HSE06 gives RbUOBr4 (C2/m) a computed electronic band gap of a single layer of 3.30 eV.
r2SCAN+rVV10 gives Cu2 S3 Ti1 (P2₁/m) a computed electronic band gap of a single layer of 0.52 eV and a computed minimum direct band gap of the monolayer of 0.54 eV.
HSE06 gives C₇H₈KNO₃ (P2₁/c) a computed electronic band gap of a single layer of 4.33 eV.